Simulation summary

Calculations on Ca5In2Sb6 (Pbam) with HSE06 hybrid DFT yield a computed band gap of 0.6 eV. As measured, it has an optical gap of 0.64 eV (Ca5Ga2As6 type, optical absorption). Calculations on cubic OsVLiGe (No. 216) with HSE06 hybrid DFT yield a computed band gap of 0.8 eV.